DFT results

[vdW-DF3-opt1] Nb2C (diniobium carbide) (space group Pnma, No. 62): near-Fermi-level density of states (DOS, window half-width ≈ 0.4 eV) = 0.489 states/eV per atom
[hybrid DFT (HSE06)] Mo4MnB2Si (space group Fmmm, No. 69), point defect V_{Mn}^0, supercell size: 32 atoms (remark: not the ground state): near-Fermi-level density of states (DOS, window half-width ≈ 0.4 eV) = 0.390 states/eV per atom, spin polarization around the Fermi energy = 17.96 %, total spin moment ms of the cell = 8.427 μ_B, maximum local spin moment = 3.296 μ_B
[hybrid DFT (HSE06)] Hf2WTiO8 (space group Imm2, No. 44): near-Fermi-level density of states (DOS, window half-width ≈ 0.4 eV) = 0.070 states/eV per atom, spin polarization around the Fermi energy = 99.50 %, maximum local spin moment = 0.746 μ_B
[DFT (PBEsol)] Zr2AgSe4 (space group I4_1/amd, No. 141), point defect Au_{Ag}, 1/4 substitution: near-Fermi-level density of states (DOS, window half-width ≈ 0.4 eV) = 0.430 states/eV per atom
[optB88-vdW] Ti5MoC3N3 (space group P3m1, No. 156): near-Fermi-level density of states (DOS, window half-width ≈ 0.4 eV) = 0.366 states/eV per atom
[DFT (r2SCAN)] Pd5AgP (space group P4/mmm, No. 123), point defect Hg_{Ag}, 1/4 substitution: near-Fermi-level density of states (DOS, window half-width ≈ 0.4 eV) = 0.461 states/eV per atom
[hybrid DFT (HSE06)] Pt2NiGe4 (space group R-3m, No. 166), point defect V_{Pt}^0, supercell size: 28 atoms: near-Fermi-level density of states (DOS, window half-width ≈ 0.4 eV) = 0.296 states/eV per atom
[DFT (LDA)] HgP2 (space group P-3m1, No. 164), point defect V_{Hg}^0, supercell size: 27 atoms: near-Fermi-level density of states (DOS, window half-width ≈ 0.4 eV) = 0.052 states/eV per atom
[rVV10] Sn2Te3 (space group R-3m, No. 166), point defect Br_{Te} (3-fold site), 1/21 substitution: near-Fermi-level density of states (DOS, window half-width ≈ 0.4 eV) = 0.574 states/eV per atom
[DFT (PBEsol)] Ca4Cu (space group Cc, No. 9): near-Fermi-level density of states (DOS, window half-width ≈ 0.4 eV) = 0.958 states/eV per atom
[optB88-vdW] Rh3Bi2S2 (space group I213), Se substituting for S, 1 in 8: near-Fermi-level density of states (DOS, window half-width ≈ 0.4 eV) = 0.502 states/eV per atom
[rVV10] ZrNbTe4 (space group P-3m1, No. 164): near-Fermi-level density of states (DOS, window half-width ≈ 0.4 eV) = 0.528 states/eV per atom
[hybrid DFT (HSE06)] AgAl7 (space group R-3m), neutral H interstitial, 32-atom cell: near-Fermi-level density of states (DOS, window half-width ≈ 0.4 eV) = 0.297 states/eV per atom
[hybrid DFT (HSE06)] Nb2Mo3 (space group R-3m, No. 166), point defect B_{i}^0, supercell size: 35 atoms: near-Fermi-level density of states (DOS, window half-width ≈ 0.4 eV) = 0.442 states/eV per atom
[r2SCAN+rVV10] La2Ir3Ga (space group R-3m, No. 166): near-Fermi-level density of states (DOS, window half-width ≈ 0.4 eV) = 0.509 states/eV per atom
[MS-B86bl] HfBi2 (space group P4/nmm): near-Fermi-level density of states (DOS, window half-width ≈ 0.4 eV) = 0.383 states/eV per atom
[HISS] CaY2Cu (space group P4/mmm), neutral Y interstitial, 32-atom cell: near-Fermi-level density of states (DOS, window half-width ≈ 0.4 eV) = 0.758 states/eV per atom
[WC] Au3AgIn3Sb2 (space group C222_1, No. 20): near-Fermi-level density of states (DOS, window half-width ≈ 0.4 eV) = 0.357 states/eV per atom
[MS-PBEl] AgAuCu2In8 (space group I4/mmm, No. 139): near-Fermi-level density of states (DOS, window half-width ≈ 0.4 eV) = 0.346 states/eV per atom
[DFT (PBEsol)] WFeCo6 (space group I4/mmm, No. 139), lattice parameters set to WFeIr6 values: near-Fermi-level density of states (DOS, window half-width ≈ 0.4 eV) = 1.587 states/eV per atom, spin polarization around the Fermi energy = -42.27 %, arithmetic mean of the Voigt and Reuss shear moduli = 49.92 GPa, VRH-averaged elastic modulus E = 104.9 GPa, maximum local spin moment = 3.235 μ_B, ν_VRH = 0.050
[DFT (r2SCAN)] Nb3MoCo3 (space group P6mm, No. 183): near-Fermi-level density of states (DOS, window half-width ≈ 0.4 eV) = 0.919 states/eV per atom, arithmetic mean of the Voigt and Reuss shear moduli = 127.0 GPa, VRH-averaged elastic modulus E = 322.6 GPa, ν_VRH = 0.271, aggregate compressional wave velocity VP = 6.588 km/s, aggregate shear-wave velocity VS = 3.695 km/s
[hybrid DFT (HSE06)] Nb3W6Mo2 (space group C2/m), on the lattice of V3W6Mo2: near-Fermi-level density of states (DOS, window half-width ≈ 0.4 eV) = 0.336 states/eV per atom
[r2SCAN+SOC] Mg2Pt3Pd8 (space group P-1, No. 2), point defect V_{Pd}^0 (next to 2 Mg, 8 Pd and 2 Pt), supercell size: 26 atoms: near-Fermi-level density of states (DOS, window half-width ≈ 0.4 eV) = 0.954 states/eV per atom
[DFT (r2SCAN)] V3As2 (space group P4/m, No. 83), (110) in-plane biaxial strain of -4.5% (remark: doubtful): near-Fermi-level density of states (DOS, window half-width ≈ 0.4 eV) = 0.560 states/eV per atom, spin polarization around the Fermi energy = 14.75 %, maximum local spin moment = 1.720 μ_B